Simulation summary

## Ba3TaAs3O (Pnma, orthorhombic)
r2SCAN+rVV10 results
average Bader volume of Ba: 29.4 Å3
average Bader volume of Ta: 17.6 Å3
average Bader volume of As: 43.5 Å3
average Bader volume of O: 16.7 Å3

## CaB2O4 (Cc, monoclinic)
r²SCAN results
average Bader volume of Ca: 12.4 Å3
average Bader volume of B: 1.3 Å3
average Bader volume of O: 13.6 Å3

## Pd3HgH (Pm-3m, cubic)
r²SCAN results
average Bader volume of Pd: 15.4 Å3
average Bader volume of Hg: 17.8 Å3
average Bader volume of H: 3.0 Å3

## Ba6PdIn (C2/m)
r2SCAN+rVV10 results
average Bader volume of Ba: 51.8 Å3
average Bader volume of Pd: 44.5 Å3
average Bader volume of In: 72.5 Å3

## KYZnCl6 (P-31c, trigonal)
r2SCAN+rVV10 results
average Bader volume of K: 21.5 Å3
average Bader volume of Y: 13.9 Å3
average Bader volume of Zn: 10.4 Å3
average Bader volume of Cl: 33.6 Å3

## Li6Ce2UN6 (P-31m, trigonal)
r²SCAN results
average Bader volume of Li: 3.3 Å3
average Bader volume of Ce: 17.5 Å3
average Bader volume of U: 16.3 Å3
average Bader volume of N: 18.3 Å3

## C2H6Cd3I6N2O2 (Pnnm, orthorhombic)
r2SCAN+rVV10 results
average Bader volume of Cd: 18.0 Å3
average Bader volume of C: 7.1 Å3
average Bader volume of O: 16.8 Å3
average Bader volume of N: 19.2 Å3
average Bader volume of H: 4.4 Å3
average Bader volume of I: 45.9 Å3

## LaRhIr2 (R-3m, rhombohedral)
r²SCAN results
average Bader volume of La: 19.2 Å3
average Bader volume of Rh: 16.2 Å3
average Bader volume of Ir: 19.0 Å3

## PdGeS3 (Cmc21, orthorhombic)
r2SCAN+rVV10 results
average Bader volume of Pd: 17.4 Å3
average Bader volume of Ge: 13.3 Å3
average Bader volume of S: 25.5 Å3

## Ba3Bi4 (Fdd2, orthorhombic)
r2SCAN+rVV10 results
average Bader volume of Ba: 30.9 Å3
average Bader volume of Bi: 49.5 Å3

## TlBiHgF6 (P-31c, trigonal)
r²SCAN results
average Bader volume of Tl: 32.6 Å3
average Bader volume of Bi: 18.4 Å3
average Bader volume of Hg: 19.5 Å3
average Bader volume of F: 17.9 Å3

## C14H16N2O6S2 (P21/c)
r2SCAN+rVV10 results
average Bader volume of C: 8.9 Å3
average Bader volume of H: 5.6 Å3
average Bader volume of O: 18.4 Å3
average Bader volume of N: 15.0 Å3
average Bader volume of S: 16.4 Å3

## SrLaCoO4 (I4mm, tetragonal)
r2SCAN+U results
average Bader volume of Sr: 15.4 Å3
average Bader volume of La: 17.7 Å3
average Bader volume of Co: 7.1 Å3
average Bader volume of O: 12.2 Å3

## Y2Pt6ZnB (R-3m, rhombohedral)
r²SCAN results
average Bader volume of Y: 14.8 Å3
average Bader volume of Pt: 21.5 Å3
average Bader volume of Zn: 11.4 Å3
average Bader volume of B: 5.1 Å3

## CeAgMnF6 (P-31c, trigonal)
r2SCAN+U results
average Bader volume of Ag: 21.0 Å3
average Bader volume of Ce: 19.1 Å3
average Bader volume of Mn: 10.2 Å3
average Bader volume of F: 15.3 Å3

## TlIBr4 (C2/c)
r2SCAN+rVV10 results
average Bader volume of Tl: 19.8 Å3
average Bader volume of I: 44.1 Å3
average Bader volume of Br: 37.1 Å3

## mitrofanovite Pt3Te4 (R-3m)
r2SCAN+rVV10 results
average Bader volume of Pt: 20.2 Å3
average Bader volume of Te: 26.3 Å3

## Nb6Mo5Pd (Immm, orthorhombic)
r²SCAN results
average Bader volume of Nb: 14.9 Å3
average Bader volume of Mo: 18.2 Å3
average Bader volume of Pd: 19.4 Å3

## HfTaSe4 (C2/m, monoclinic)
r2SCAN+rVV10 results
average Bader volume of Hf: 12.9 Å3
average Bader volume of Ta: 13.7 Å3
average Bader volume of Se: 28.6 Å3

## Na2Hf2SnSe6 (C2/m, monoclinic)
r2SCAN+rVV10 results
average Bader volume of Na: 9.5 Å3
average Bader volume of Hf: 13.5 Å3
average Bader volume of Sn: 22.0 Å3
average Bader volume of Se: 35.2 Å3

## NiCo2PdTe6 (R3, rhombohedral)
r²SCAN results
average Bader volume of Ni: 12.8 Å3
average Bader volume of Co: 12.6 Å3
average Bader volume of Pd: 18.2 Å3
average Bader volume of Te: 27.5 Å3

## VOF (P21/c, monoclinic)
r2SCAN+U results
average Bader volume of V: 8.2 Å3
average Bader volume of O: 12.5 Å3
average Bader volume of F: 12.2 Å3

## CaMg8Rh4 (I4/mmm, tetragonal)
r²SCAN results
average Bader volume of Ca: 14.8 Å3
average Bader volume of Mg: 8.0 Å3
average Bader volume of Rh: 40.3 Å3

## Y2Pt2Zn15 (R-3m, rhombohedral)
r²SCAN results
average Bader volume of Y: 16.1 Å3
average Bader volume of Pt: 21.1 Å3
average Bader volume of Zn: 14.7 Å3